Calculated properties

According to r2SCAN+rVV10, glassy (ZrO2)0.463(TiO2)0.282(La2O3)0.13(SrO)0.124 (remark: a learned potential made the glass) has a Cahill-Pohl minimum thermal conductivity at room temperature of 0.94 W m⁻¹ K⁻¹, a Cahill-Pohl lower limit to the thermal conductivity at high T of 1.1 W m⁻¹ K⁻¹, a longitudinal sound velocity of 5.38 km s⁻¹ and a transverse sound speed c_T of 2.79 km s⁻¹.

At the r²SCAN level, AlRuIrO6 (P-31c) shows an Al-site V_zz of 0.16 ×10²¹ V/m², a η of the EFG at Al of 0.00, a magnitude of the Al quadrupole coupling constant of 0.568 MHz, a highest nuclear quadrupole resonance frequency of aluminum of 0.171 MHz, a Ru-site V_zz of 3.28 ×10²¹ V/m² and a η of the EFG at Ru of 0.00.

At the PET-OMat-S (machine-learned potential) level, TaMo3Pt2Co2 (Fmm2) (remark: without LO-TO splitting) shows a highest Γ-point phonon frequency of 242 cm⁻¹.

At the r²SCAN level, VNi2AgSe4 (P-42m) shows an avg. Bader charge (Ag) of 0.31 e, an avg. Bader charge (Ni) of 0.37 e, an avg. Bader charge (V) of 1.32 e and an avg. Bader charge (Se) of -0.59 e.

At the AM05 level, ordered BiTa0.5Nb0.5O4 (C2) shows an average electron effective mass of 1.32 m₀.

According to r2SCAN+rVV10, Bi4Zn2Cu2Sr3 (P-3m1) has a formation energy from the elements of -0.54 eV/atom.

At the r2SCAN+rVV10 level, UNa2Po3 (C2/m) shows a mean atoms-in-molecules (AIM) basin volume for Na of 10.4 Å³, a mean atoms-in-molecules (AIM) basin volume for U of 24.2 Å³ and a mean atoms-in-molecules (AIM) basin volume for Po of 53.3 Å³.

At the r2SCAN+rVV10 level, Pb2SeBr2 (R-3m) shows an average electron effective mass of 0.31 m₀.

According to HSE, ReCu2Cl6 (R-3) has a calculated E_g of 2.14 eV.

According to r²SCAN, Ca2Rh3O8 (C2/m) has an avg. Bader charge (Ca) of 1.63 e, an avg. Bader charge (Rh) of 1.60 e and an avg. Bader charge (O) of -1.01 e.

At the r²SCAN level, Mn3ScSi2 (P6/mmm) shows a maximum integrated spin magnetization within an atomic sphere of 2.92 μ_B.

According to HSE06 with spin–orbit coupling, SnTeSe4 (C2/m) has a σ/τ (undoped, best-conducting axis, 300 K) of 0.00027 ×10¹⁸ per Ω m s, a σ/τ (undoped, best-conducting axis, 600 K) of 0.087 ×10¹⁸ per Ω m s, a σ/τ (undoped, best-conducting axis, 900 K) of 0.83 ×10¹⁸ per Ω m s, an electrical conductivity divided by relaxation time (undoped, second-best conducting axis, 300 K) of 0.00025 ×10¹⁸ per Ω m s, an electrical conductivity divided by relaxation time (undoped, second-best conducting axis, 600 K) of 0.077 ×10¹⁸ per Ω m s and an electrical conductivity divided by relaxation time (undoped, second-best conducting axis, 900 K) of 0.73 ×10¹⁸ per Ω m s.

According to r2SCAN+DMFT at 600 K with J = 0.89 eV and a fixed double counting, MnTi15C8 (R3m) (j: 0.89, double counting: fixed, bands: r2scan, kelvin: 600) has a magnetic-ion PDOS normalized to the total DOS at the poorer DMFT gap edge (0 when the gap is absent or determined by a wide band) of 0.00 %.

According to r²SCAN, GaBaSi (Pmmm) has a density ρ of 4.870 g/cm^3, an avg. NN distance r_NN of 2.793 Å, an a of 4.238 Å, a unit cell dimension b of 5.168 Å, a lattice parameter c of 7.321 Å and an average of the 12 shortest interatomic distances from the Ba site of 3.556 Å.

At the r²SCAN level, AgPd2Sc2 (C2/c) shows a wavelength of the reflectance dip of 430 nm and a reflectivity at the dip of 39 %.

According to r2SCAN+rVV10 shifted to the HSE06 gap, HgPtRb2H6 (P-3m1) has a n(0) of 1.77, an electronic contribution to the dielectric constant of 3.13, a refractive index at 589 nm of 1.83, a birefringence Δn at long wavelengths of 0.061, an optical anisotropy Δn (589 nm) of 0.077 and a ν_d of 18.